First-principles data

We ran DD-RSH-CAM on a Nb-on-Mg antisite in Mg4Nb2O9 (#165) (Wyckoff 4d, x = 1/3, y = 2/3, z = 0.31) and found that its (3+/2+) thermodynamic transition level above the valence band edge is 4.11 eV, its (3+/2+) thermodynamic transition level below the conduction band edge is 2.72 eV, its (2+/+) thermodynamic transition level above the valence band edge is 4.62 eV, its (2+/+) thermodynamic transition level below the conduction band edge is 2.21 eV, its (+/0) thermodynamic transition level above the valence band edge is 5.23 eV and its (+/0) thermodynamic transition level below the conduction band edge is 1.60 eV.